Simulation summary

DFT (r2SCAN) predicts that Y2IrSn6 (Cmmm, #65) has a CIELAB lightness L* of 76, an a* of 1, a colour coordinate b* of 2 and a chroma C* of 2.
DFT (r2SCAN) predicts that Ca6RhAu2 (P-62m, #189) has a CIELAB lightness L* of 82, an a* of -2, a colour coordinate b* of 5 and a chroma C* of 5.
DFT (r2SCAN) predicts that Ca3Zn8In (R3m, #160) has a CIELAB lightness L* of 91, an a* of -1, a colour coordinate b* of 0.00 and a chroma C* of 1.
DFT (r2SCAN) predicts that Ca2ScPd2 (P4/mbm, #127) has a CIELAB lightness L* of 76, an a* of 2, a colour coordinate b* of 3 and a chroma C* of 4.
r2SCAN+rVV10 gives SrPtSb (P-6m2, #187) a CIELAB lightness L* of 71, an a* of 10, a colour coordinate b* of 2 and a chroma C* of 10.
DFT (r2SCAN) gives HoPd3S4 (Pm-3n) a CIELAB lightness L* of 69, an a* of 4, a colour coordinate b* of 3 and a chroma C* of 5.
DFT (r2SCAN) predicts that Cu4Au4Zn3 (Immm, #71) has a CIELAB lightness L* of 90, an a* of 1, a colour coordinate b* of 20 and a chroma C* of 20.
DFT (r2SCAN) predicts that Ba3LaSb2O9 (P-3m1, #164) has a CIELAB lightness L* of 40, an a* of 4, a colour coordinate b* of 0.00 and a chroma C* of 4.
DFT (r2SCAN) gives CrFeRh4Ga2 (P4/mmm) a CIELAB lightness L* of 78, an a* of 0.00, a colour coordinate b* of 1 and a chroma C* of 1.
DFT (r2SCAN) gives Ba2Au5Al5 (Amm2, #38) a CIELAB lightness L* of 79, an a* of 1, a colour coordinate b* of 0.00 and a chroma C* of 1.
DFT (r2SCAN) gives MgPd15Cu4 (P4/mmm, #123) a CIELAB lightness L* of 85, an a* of 1, a colour coordinate b* of 3 and a chroma C* of 3.
DFT (r2SCAN) predicts that niobium(IV) oxide (P2/c, #13) has a CIELAB lightness L* of 58, an a* of 16, a colour coordinate b* of 5 and a chroma C* of 17.
DFT (r2SCAN) predicts that Ba2ScCmO6 (Fm-3m, #225) has a CIELAB lightness L* of 37, a colour coordinate b* of -11 and a chroma C* of 12.
DFT (r2SCAN) predicts that SrAu5Ge2 (Immm, #71) has a CIELAB lightness L* of 81, an a* of -1, a colour coordinate b* of 10 and a chroma C* of 10.
DFT (r2SCAN) gives Ti3Mn2Al (P4/mmm) a CIELAB lightness L* of 82, an a* of -1, a colour coordinate b* of 0.00 and a chroma C* of 1.
DFT (r2SCAN) gives Y3Pd2Ga4 (C2/m, #12) a CIELAB lightness L* of 77, an a* of 4, a colour coordinate b* of 13 and a chroma C* of 14.
DFT (r2SCAN) gives D019 MgCd3 a CIELAB lightness L* of 95, an a* of 0.00, a colour coordinate b* of -1 and a chroma C* of 1.
DFT (r2SCAN) gives Ti3TlC (Pm-3m, #221) a CIELAB lightness L* of 76, an a* of 1, a colour coordinate b* of -8 and a chroma C* of 8.
DFT (r2SCAN) predicts that ScNiZn (Cmcm) has a CIELAB lightness L* of 76, an a* of 2, a colour coordinate b* of 0.00 and a chroma C* of 2.
r2SCAN+rVV10 predicts that Pt2AsTe (R3m, #160) has a CIELAB lightness L* of 83, an a* of 1, a colour coordinate b* of 6 and a chroma C* of 6.
DFT (r2SCAN) gives Zr6Pd7Ga16 (Fm-3m, #225) a CIELAB lightness L* of 80, an a* of -2, a colour coordinate b* of 3 and a chroma C* of 3.
DFT (r2SCAN) predicts that Ti10GeSb6 (P-31m, #162) has a CIELAB lightness L* of 75, an a* of 0.00, a colour coordinate b* of 8 and a chroma C* of 8.
DFT (r2SCAN) predicts that Ba2MgAl3Sn4 (P-4m2, #115) has a CIELAB lightness L* of 79, an a* of -2, a colour coordinate b* of -3 and a chroma C* of 3.
DFT (r2SCAN) gives Y3In2Al (P4/mmm) a CIELAB lightness L* of 82, an a* of 1, a colour coordinate b* of -1 and a chroma C* of 2.
DFT (r2SCAN) gives ScPd8Sb2 (C2/m, #12) a CIELAB lightness L* of 78, an a* of 1, a colour coordinate b* of 1 and a chroma C* of 1.
DFT (r2SCAN) gives Y3Rh8Pt (R-3m, #166) a CIELAB lightness L* of 84, an a* of 2, a colour coordinate b* of 3 and a chroma C* of 3.
DFT (r2SCAN) gives CrMnFeAs (F-43m) a CIELAB lightness L* of 77, an a* of 6, a colour coordinate b* of 0.00 and a chroma C* of 6.
DFT (r2SCAN) gives Ca3Co4P4 (I-43m) a CIELAB lightness L* of 75, an a* of 1, a colour coordinate b* of 0.00 and a chroma C* of 1.
DFT (r2SCAN) gives RhIrIn2 (Pmmm, #47) a CIELAB lightness L* of 74, an a* of 1, a colour coordinate b* of 3 and a chroma C* of 3.
DFT (r2SCAN) predicts that Sc3ZrPt12 (P4/mmm) has a CIELAB lightness L* of 81, an a* of 0.00, a colour coordinate b* of -3 and a chroma C* of 3.
DFT (r2SCAN) gives ScHfIrGa (P4mm, #99) a CIELAB lightness L* of 77, an a* of 2, a colour coordinate b* of 2 and a chroma C* of 3.
DFT (r2SCAN) gives NbW (Cmmm) a CIELAB lightness L* of 81, an a* of 1, a colour coordinate b* of 2 and a chroma C* of 2.